Calculated properties

compound & space group & method & conventional cell volume (36 atoms) [Å³] \\
\hline
Ga$_2$Sc$_6$B & #225 & r2SCAN & 727.9 \\